DFT results

crystal & symmetry & case & theory & result \\
\hline
(001)-oriented Ca$_2$Cu$_2$Ga surface & Immm & outermost layer Ca, subsurface Cu$_2$Ga & r2SCAN meta-GGA & shift of the outer Ca atoms toward the vacuum, relative to the slab midplane -0.11 Å \\
(011)-oriented ErZn$_2$ surface & Imma & outermost layer ErZn, subsurface Zn & r2SCAN meta-GGA & shift of the outer Er atoms toward the vacuum, relative to the slab midplane -0.05 Å; shift of the outer Zn atoms toward the vacuum, relative to the slab midplane -0.21 Å \\
(001)-oriented Ruddlesden-Popper Sr$_2$FeO$_4$ surface & - & outermost layer O, subsurface Sr & r2SCAN meta-GGA & shift of the outer O atoms toward the vacuum, relative to the slab midplane -0.02 Å \\
(20$\bar{1}$)-oriented Ti$_5$S$_8$ surface & C2/m & outermost layer half a layer of Ti, subsurface 4 S & r2SCAN meta-GGA & shift of the outer Ti atoms toward the vacuum, relative to the slab midplane -0.43 Å \\
TiNbIr2 & P4/mmm & (001) surface, ending in half a plane of Ti over Ir & r2SCAN meta-GGA & shift of the outer Ti atoms toward the vacuum, relative to the slab midplane -0.32 Å \\
CdTlSb & Pnma & (001) surface, ending in Tl over CdSb & r2SCAN+rVV10 & shift of the outer Tl atoms toward the vacuum, relative to the slab midplane 0.28 Å \\
(12$\bar{1}$)-oriented AgCoF$_6$ surface & P$\bar{1}$ & outermost layer 0.5 F (out of AgCoF$_2$), subsurface 0.5 F (out of 2 F), 0.5 F (out of 2 F), half a layer of AgCoF$_2$, 1.5 F (out of 2 F), 1.5 F (out of 2 F), AgCoF$_{1.5}$ (out of AgCoF$_2$) and 2 F & r2SCAN+U+rVV10 & shift of the outer F atoms toward the vacuum, relative to the slab midplane -0.07 Å \\
BaAlF5 & P212121 & (100) surface, ending in F over F, F and F & r2SCAN meta-GGA & shift of the outer F atoms toward the vacuum, relative to the slab midplane -0.16 Å \\
(0001)-oriented CaZn$_2$P$_2$ surface & P$\bar{3}$m1 & outermost layer Zn, subsurface P & r2SCAN meta-GGA & shift of the outer Zn atoms toward the vacuum, relative to the slab midplane -0.24 Å \\
Mg13Al14 & Im-3m & (310) surface, ending in Al over 2 Al (out of MgAl3), Mg, Mg2Al2, MgAl (out of MgAl3) and 2 Mg & r2SCAN meta-GGA & shift of the outer Al atoms toward the vacuum, relative to the slab midplane -0.36 Å \\
Y3Ga5 & Pnma & (100) surface, ending in Ga over Ga and 2 Y & r2SCAN meta-GGA & shift of the outer Ga atoms toward the vacuum, relative to the slab midplane -0.10 Å \\
C15 CaPd2 & Fd-3m & (100) surface, ending in half a plane of Ca over 2 Pd & r2SCAN meta-GGA & shift of the outer Ca atoms toward the vacuum, relative to the slab midplane -0.26 Å \\